SevenNet-l3i5 (machine-learned potential) gives Ge2S3Te [R-3m] a conventional cell volume (hexagonal axes) of 809.7 Å³ and a number of formula units Z of 6.

SevenNet-l3i5+D3(BJ) (machine-learned potential) gives TiO2 [R32] a conventional cell volume (hexagonal axes, Z = 9) of 624.5 Å³.

PBEsol gives LaGdCuO$_4$ [I4mm, tetragonal] a conventional cell volume (Z = 2) of 185.2 Å³.

r²SCAN gives Ge$_2$Si$_3$C$_3$ [P3m1, trigonal] a conventional cell volume of 103.1 Å³ and a number of formula units Z of 1.

r²SCAN+U gives MnFe$_2$TiO$_6$ [R3, rhombohedral] a conventional cell volume (hexagonal axes, Z = 3) of 314.4 Å³.

PET-OMat-S (machine-learned potential) gives CoNi$_2$Si$_6$ [Immm, orthorhombic] a conventional cell volume (18 atoms) of 234.8 Å³.

r²SCAN gives Mn$_2$Rh$_2$Al [I4/mmm, tetragonal] a conventional cell volume of 137.6 Å³ and a number of formula units Z of 2.

PBE predicts that Be (beryllium) [P6$_3$/mmc, hexagonal] has a conventional cell volume of 15.63 Å³, a number of atoms in the cell of 2 and a volume per atom of 7.815 Å³.